Simulation summary

r2SCAN run on Ga2LaY (P4/mmm) finished: lightness (L*) = 84, redness (a*) = -2, colour coordinate b* = 2, chroma C* = 3
r2SCAN run on InIrZr (P-62m) finished: lightness (L*) = 77, redness (a*) = -1, colour coordinate b* = -1, chroma C* = 2
r2SCAN run on NbNiP (Pnma) finished: lightness (L*) = 76, redness (a*) = 1, colour coordinate b* = 0.00, chroma C* = 1
r2SCAN run on Cu4F12Sr (Im-3) finished: lightness (L*) = 59, redness (a*) = -13, colour coordinate b* = 10, chroma C* = 17
r2SCAN run on Nd2Ir7 (R-3m) finished: lightness (L*) = 84, redness (a*) = -1, colour coordinate b* = 4, chroma C* = 4
r2SCAN run on Sc6Ni2Sn (Immm) finished: lightness (L*) = 76, redness (a*) = 2, colour coordinate b* = 2, chroma C* = 3
r2SCAN run on Ir5NiRh4 (P4/mmm) finished: lightness (L*) = 91, redness (a*) = 0.00, colour coordinate b* = 1, chroma C* = 1
r2SCAN run on Cu3GeZn (P-1) finished: lightness (L*) = 87, redness (a*) = 0.00, colour coordinate b* = 5, chroma C* = 5